DFT results

r2SCAN+rVV10 shifted to the HSE06 gap run on Ag(NH3)2F·2NH3 [Pnna] finished: refractive index at long wavelengths = 1.61, electronic permittivity = 2.58, refractive index at 589 nm = 1.63, birefringence at long wavelengths = 0.058, birefringence at 589 nm = 0.073, Abbe number = 37
r2SCAN shifted to the HSE06 gap run on La4Al6O15 [C2/c] finished: refractive index at long wavelengths = 1.80, electronic permittivity = 3.22, refractive index at 589 nm = 1.82, birefringence at long wavelengths = 0.016, birefringence at 589 nm = 0.016, Abbe number = 49
r2SCAN shifted to the HSE06 gap run on NaMoTeO6 [P-31c] finished: refractive index at long wavelengths = 2.24, electronic permittivity = 5.03, refractive index at 589 nm = 2.70, birefringence at long wavelengths = 0.549, birefringence at 589 nm = 1.753, onset of direct absorption at 1 per μm = 1.83 eV
r2SCAN+rVV10 shifted to the HSE06 gap run on CsK2HgBr5 [Immm] finished: refractive index at long wavelengths = 1.82, electronic permittivity = 3.32, refractive index at 589 nm = 1.90, birefringence at long wavelengths = 0.064, birefringence at 589 nm = 0.076, onset of direct absorption at 1 per μm = 3.00 eV
r2SCAN+rVV10 shifted to the HSE06 gap run on NpHBr5 [C2/c] finished: refractive index at long wavelengths = 1.97, electronic permittivity = 3.87, refractive index at 589 nm = 2.05, birefringence at long wavelengths = 0.228, birefringence at 589 nm = 0.261, onset of direct absorption at 1 per μm = 2.77 eV
r2SCAN shifted to the HSE06 gap with spin–orbit coupling run on YBi(PO4)2 [I-4m2] finished: refractive index at long wavelengths = 1.88, electronic permittivity = 3.52, refractive index at 589 nm = 1.91, birefringence at long wavelengths = 0.085, birefringence at 589 nm = 0.087, Abbe number = 37
r2SCAN+rVV10 shifted to the HSE06 gap run on C15H10F5NO [Cc] finished: refractive index at long wavelengths = 1.71, electronic permittivity = 2.93, refractive index at 589 nm = 1.75, birefringence at long wavelengths = 0.222, birefringence at 589 nm = 0.251, Abbe number = 24
r2SCAN+rVV10 shifted to the HSE06 gap run on Sr2GeSe4 [P21] finished: refractive index at long wavelengths = 2.37, electronic permittivity = 5.61, refractive index at 589 nm = 2.53, birefringence at long wavelengths = 0.017, birefringence at 589 nm = 0.014, onset of direct absorption at 1 per μm = 2.65 eV
r2SCAN+rVV10 shifted to the HSE06 gap run on CaAs [P-62m] finished: refractive index at long wavelengths = 2.95, electronic permittivity = 8.71, refractive index at 589 nm = 3.76, birefringence at long wavelengths = 1.063, birefringence at 589 nm = 2.281, onset of direct absorption at 1 per μm = 1.98 eV
r2SCAN+rVV10 shifted to the HSE06 gap run on C9H10AgClN6O4 [P-1] finished: refractive index at long wavelengths = 1.69, electronic permittivity = 2.87, refractive index at 589 nm = 1.73, birefringence at long wavelengths = 0.255, birefringence at 589 nm = 0.277, Abbe number = 29
r2SCAN+rVV10 shifted to the HSE06 gap run on C16H14O7 [P-1] finished: refractive index at long wavelengths = 1.83, electronic permittivity = 3.36, refractive index at 589 nm = 2.05, birefringence at long wavelengths = 0.588, birefringence at 589 nm = 1.019, onset of direct absorption at 1 per μm = 2.60 eV
r2SCAN shifted to the HSE06 gap run on Ca2Cu(PO4)2 [P-1] finished: refractive index at long wavelengths = 1.63, electronic permittivity = 2.65, refractive index at 589 nm = 1.64, birefringence at long wavelengths = 0.068, birefringence at 589 nm = 0.076, Abbe number = 58
r2SCAN shifted to the HSE06 gap run on NaSm3Ti2Sb2O14 [C2/m] finished: refractive index at long wavelengths = 2.04, electronic permittivity = 4.16, refractive index at 589 nm = 2.09, birefringence at long wavelengths = 0.063, birefringence at 589 nm = 0.071, Abbe number = 29
r2SCAN shifted to the HSE06 gap run on K3Cd2PdF9 [P-3m1] finished: refractive index at long wavelengths = 1.52, electronic permittivity = 2.30, refractive index at 589 nm = 1.53, birefringence at long wavelengths = 0.015, birefringence at 589 nm = 0.023, Abbe number = 37
r2SCAN+rVV10 shifted to the HSE06 gap run on C18H10N2O [P-1] finished: refractive index at long wavelengths = 2.01, electronic permittivity = 4.06, refractive index at 589 nm = 2.25, birefringence at long wavelengths = 0.776, birefringence at 589 nm = 1.194, onset of direct absorption at 1 per μm = 2.60 eV
r2SCAN shifted to the HSE06 gap run on RbLi2(IO3)3 [P21/c] finished: refractive index at long wavelengths = 1.83, electronic permittivity = 3.35, refractive index at 589 nm = 1.87, birefringence at long wavelengths = 0.109, birefringence at 589 nm = 0.120, Abbe number = 30